r2SCAN predicts that cubic AuLi₂Ge (F-43m, #216) has an E_above_hull of 0.0 meV/atom, a cohesive energy of 3.11 eV atom⁻¹, a total density of states (TDOS) at EF of 0.25 per eV per atom, a Sommerfeld parameter γ from the bare DOS at EF of 2.32 mJ/(mol K²), a density of 7.99 g cm⁻³ and an energy of formation including the spin-orbit interaction of -0.511 eV atom⁻¹. r2SCAN gives Sr3Ag3Ga (C2/m) an E_above_hull of 42 meV/atom, a cohesive energy of 2.72 eV atom⁻¹, a total density of states (TDOS) at EF of 0.64 per eV per atom, a Sommerfeld parameter γ from the bare DOS at EF of 10.64 mJ/(mol K²) and a density of 5.39 g cm⁻³. r2SCAN gives trigonal Al₇Ga₄Ag (P-3m1, #164) an E_above_hull of 67 meV/atom, a cohesive energy of 3.22 eV atom⁻¹, a total density of states (TDOS) at EF of 0.37 per eV per atom, a Sommerfeld parameter γ from the bare DOS at EF of 10.4 mJ/(mol K²) and a density of 4.85 g cm⁻³. r2SCAN predicts that Sr3Rh2Ga9 (Immm) has an E_above_hull of 77 meV/atom, a cohesive energy of 3.53 eV atom⁻¹, a total density of states (TDOS) at EF of 0.33 per eV per atom, a Sommerfeld parameter γ from the bare DOS at EF of 10.8 mJ/(mol K²) and a density of 6.41 g cm⁻³.